Computed values

Q: What does r²SCAN+rVV10 give for RbMgPO4·6H2O [Pmn21]?
A: The unit-cell volume is 462.0 Å³ and the number of atoms in the cell is 50.

Q: What does DFT-HSE06 give for tetragonal Hf₃Ge₂ [#127]?
A: The unit-cell volume (Z = 2) is 188.5 Å³ and the volume per atom is 18.85 Å³.